DFT results

Crystal	Symmetry	System	Method	Remark	Energy to exchange two nearby atoms [eV]
tetragonal TaVO4	I41md	tantalum–vanadium anti-site defect pair, charge: 0	r²SCAN+U	-	0.20
rhombohedral La2Rh7	R-3m	lanthanum–rhodium anti-site defect pair, charge: 0	r2SCAN meta-GGA	-	2.19
hexagonal Nb3S4	P63/m	niobium–sulfur anti-site defect pair, charge: 0	r2SCAN meta-GGA	-	7.76
orthorhombic Ni3P	Pnma	nickel–phosphorus anti-site defect pair, charge: 0	r2SCAN meta-GGA	ends as another defect, in which an exchanged atom lies far from the site that it was given	3.08
triclinic C14H28Co3N6O20P4	P-1	nitrogen–oxygen anti-site defect pair, charge: 0	r²SCAN+rVV10	-	0.80
tetragonal Sr2FeCrAsO3	P4/nmm	chromium–iron anti-site defect pair, charge: 0	r2SCAN meta-GGA	-	1.79
LuMn4Al8	I4/mmm	Al and Mn on each other's sites, charge: 0	r2SCAN meta-GGA	-	0.88
Ta4NbC4	I4/m	Nb and Ta on each other's sites, charge: 0	r2SCAN meta-GGA	-	0.15
orthorhombic Ni3Ge2	Pmma	germanium–nickel anti-site defect pair, charge: 0	r2SCAN meta-GGA	-	1.61
spinel MnSc2Se4	-	manganese–scandium anti-site defect pair, charge: 0	r2SCAN meta-GGA	-	1.06
tetragonal La3Ni2B2N3	I4/mmm	boron–nickel anti-site defect pair, charge: 0	r2SCAN meta-GGA	-	1.98
rhombohedral La3YIr8	R3m	lanthanum–yttrium anti-site defect pair, charge: 0	r2SCAN meta-GGA	-	-0.17
quartz-type BPO4	P3121	O and P on each other's sites, charge: 0	r2SCAN meta-GGA	ends as another defect, in which an exchanged atom lies far from the site that it was given	14.20
Sr2NF	Fd-3m	F and N on each other's sites, charge: 0	r2SCAN meta-GGA	-	0.80
monoclinic Ca3Al2N4	C2/c	aluminum–calcium anti-site defect pair, charge: 0	r2SCAN meta-GGA	-	3.83